DFT results

With DFT-r2SCAN, we obtain for BaLa2Mg [P4mm] an energy above hull of 79 meV/atom, a cohesive energy of 2.89 eV/atom, a states at Fermi level of 0.89 per eV per atom, an unenhanced Sommerfeld coefficient of 8.44 mJ/(mol K²) and a density of 4.53 g/cm³.

With DFT-r2SCAN, we obtain for Sc₅Ga₄ [C2/m, monoclinic] an energy above hull of 39 meV/atom, a cohesive energy of 4.12 eV/atom, a states at Fermi level of 0.61 per eV per atom, an unenhanced Sommerfeld coefficient of 12.96 mJ/(mol K²) and a density of 4.57 g/cm³.

With DFT-r2SCAN, we obtain for Sr3ZnGe2 [Pnma] an energy above hull of 47 meV/atom, a cohesive energy of 3.03 eV/atom, a states at Fermi level of 0.32 per eV per atom, an unenhanced Sommerfeld coefficient of 4.50 mJ/(mol K²) and a density of 4.39 g/cm³.

Calculations on La₆N₅S [C2/m, monoclinic] with DFT-r2SCAN yield an energy above hull of 33 meV/atom, a cohesive energy of 5.87 eV/atom, a states at Fermi level of 0.18 per eV per atom, an unenhanced Sommerfeld coefficient of 5.0 mJ/(mol K²) and a density of 6.55 g/cm³.